{"compound": "Se6 V2 W1", "space_group": "C2/m, no. 12", "method": "r2SCAN+rVV10", "average Bader charge of V [e]": 1.37, "average Bader charge of W [e]": 1.25, "average Bader charge of Se [e]": -0.67}
{"compound": "single-layer PtSe₂ on a VTe₂ electrode", "method": "r2SCAN+rVV10 with HSE06 band edges", "remark": "this method failed a lab check: a barrier's change between two contacts, against spectra", "Schottky barrier height for electrons [eV]": 0.817, "Schottky barrier height for holes [eV]": 0.924}
{"compound": "SrSn4(PO4)6", "space_group": "R-3", "method": "r2SCAN", "r.m.s. amplitude of thermal vibration of O along the c-axis at T = 298 K [angstrom]": 0.107, "O RMS displacement ⊥ c at 298 K [angstrom]": 0.103}
{"compound": "Cd1 Ge1 O5 Pt1", "space_group": "C2/c, no. 15", "system": "point defect Vac_Pt, in equilibrium with the phases into which the crystal would decompose", "method": "r2SCAN with HSE06 band edges", "remark": "further charges may be stable", "defect formation enthalpy with the Fermi energy at midgap [eV]": 2.64}
{"compound": "Cl3 F1 Mg1 Tl2", "space_group": "Immm, no. 71", "method": "r2SCAN+rVV10 shifted to the HSE06 gap", "long-wavelength refractive index": 2.01, "high-frequency relative permittivity": 4.05, "589 nm refractive index": 2.08, "optical birefringence (λ → ∞)": 0.052, "589 nm birefringence": 0.064, "Abbe's number": 19}
{"compound": "C₂₁H₁₂", "space_group": "R3c, no. 161", "method": "r2SCAN+rVV10", "VB1–VB2 splitting [eV]": 0.00}
{"compound": "Ag1 S2 Sc1", "space_group": "P-3m1, no. 164", "method": "r2SCAN", "ratio of bulk to shear moduli (K/G)": 3.91, "compressional wave velocity [km s⁻¹]": 4.72, "shear wave velocity [km s⁻¹]": 2.06, "average sound velocity [km s⁻¹]": 2.33, "characteristic Debye temperature Θ [K]": 258, "theoretical minimum κL [W/mK]": 0.68}
{"compound": "rutile TaO2", "space_group": "P42/mnm", "method": "r2SCAN", "absorptive part of the interband relative permittivity at 0.5 eV": 2.3, "absorptive part of the interband relative permittivity at 0.75 eV": 0.64, "absorptive part of the interband relative permittivity at 1 eV": 0.68, "absorptive part of the interband relative permittivity at 1.25 eV": 0.77, "absorptive part of the interband relative permittivity at 1.5 eV": 1.1, "absorptive part of the interband relative permittivity at 2 eV": 1.1}